{"formula": "MgNi2Al", "sg": "Fm-3m", "xc": "rSCAN", "cell volume (Z = 4) [Å³]": 200.7, "volume per atom [Å³]": 12.55}
{"formula": "intermetallic TaWMo₂Co₁₂", "sg": "P6̄m2", "xc": "EAM (force field)", "cell volume (16 atoms) [Å³]": 194.7}